Calculated properties

| Crystal | Space group | Method | Remark | Result |
|---|---|---|---|---|
| LaHTeS | Pm, #6 | MACE-MPA-0 (machine-learned potential) | - | cell volume 215.6 Å³; number of atoms in the cell 8; volume per atom 26.96 Å³ |
| Na5Bi4Te | Pmmm | optB86b-vdW | - | cell volume 303.3 Å³; number of formula units Z 1 |
| Zr2CoNi2PdGe3 | Amm2, #38 | HSE12s | - | cell volume 263.2 Å³; number of formula units Z 2; volume per atom 14.62 Å³ |
| iron orthotantalate (FeTaO4) | P2_1/c, #14 | PET-OMat-S (machine-learned potential) | - | cell volume 138.2 Å³; number of atoms in the cell 12 |
| AuAlTe2 | Ibam, #72 | r2SCAN+D4 | - | cell volume 476.6 Å³; number of atoms in the cell 16 |
| NaMn4AsSe3 | Pmm2 | r2SCAN | - | cell volume 245.3 Å³; number of atoms in the cell 9 |
| ScInS3 | P2_1/m, #11 | rVV10 | - | cell volume (Z = 2) 250.5 Å³ |
| Sn2Si3 | Imm2, #44 | LDA | - | cell volume (20 atoms) 488.0 Å³; volume per atom 24.40 Å³ |
| Ag2Cd | Immm | PET-OMat-S (machine-learned potential) | - | cell volume 113.1 Å³; number of formula units Z 2 |
| CrB-type scandium monosilicide | - | rVV10 | - | cell volume (8 atoms) 145.6 Å³ |
| Al4GaSb5 | I-4 | LDA | - | cell volume 564.1 Å³; number of atoms in the cell 20 |
| CaPbTi2O6 | Pmn2_1, #31 | r2SCAN | - | cell volume (Z = 2) 235.6 Å³ |
| GdFe4Si2 | P4_2/mnm, #136 | PBE+U | - | cell volume (Z = 2) 189.8 Å³ |
| LiYbAg2Sb2 | P-3m1 | PET-OMat-S (machine-learned potential) | - | cell volume 132.1 Å³; number of formula units Z 1 |
| Hf2NbFe | P4/mmm, #123 | r2SCAN | - | cell volume 71.48 Å³; number of formula units Z 1; volume per atom 17.87 Å³ |
| BaSrSb2O4Cl2 | Amm2, #38 | PBEsol | - | cell volume 388.1 Å³; number of formula units Z 2 |
| HfTaGe | I4/mmm, #139 | PBEsol | - | cell volume (Z = 4) 214.6 Å³ |
| GST225 (Ge2Sb2Te5) | Cm, #8 | PBEsol | - | cell volume (Z = 2) 537.4 Å³ |
| CoNiAl6 | Pmc2_1, #26 | r2SCAN | - | cell volume (Z = 2) 227.4 Å³; volume per atom 14.21 Å³ |
| NiPdSe4 | P2/m, #10 | r2SCAN+rVV10 | - | cell volume 113.8 Å³; number of atoms in the cell 6 |
| Zn5Sn | R32, #155 | PBE | - | cell volume (hexagonal axes) 335.7 Å³; number of formula units Z 3; volume per atom 18.65 Å³ |
| fcc Ar | Fm-3m | r2SCAN+rVV10 | - | cell volume (4 atoms) 135.9 Å³; volume per atom 33.96 Å³ |
| Fr2KScBr2Cl4 | I4/mmm, #139 | PBEsol | - | cell volume (20 atoms) 675.6 Å³ |
| WZn7 | Fm-3m, #225 | LDA | - | cell volume (Z = 4) 423.2 Å³ |
| Mn2FeCo | R3m, #160 | PBEsol | - | cell volume (hexagonal axes) 121.8 Å³; number of atoms in the cell 12; volume per atom 10.15 Å³ |
| La5AgTe4 | I4/m, #87 | r2SCAN | - | cell volume (20 atoms) 675.0 Å³; volume per atom 33.75 Å³ |
| ZrVSiGe | Pmm2, #25 | MACE-MPA-0 (machine-learned potential) | doubtful: it relaxed to a cell whose proportions differ from the given one's by over 8% | cell volume (Z = 1) 67.33 Å³; volume per atom 16.83 Å³ |
| hafnium titanate (HfTiO4) | C2/m, #12 | PET-OMAD-S (machine-learned potential) | - | cell volume 303.1 Å³; number of atoms in the cell 24 |
| CsTmZnTe3 | Cmcm, #63 | RPBE | - | cell volume (Z = 4) 951.6 Å³ |
| LiYMgF6 | P312, #149 | r2SCAN | - | cell volume (9 atoms) 107.8 Å³ |
| MgRh2Al | Fm-3m | N12 | - | cell volume (16 atoms) 219.7 Å³ |
| Pt2PdSi | Fmmm, #69 | PBEsol | - | cell volume 456.7 Å³; number of atoms in the cell 32; volume per atom 14.27 Å³ |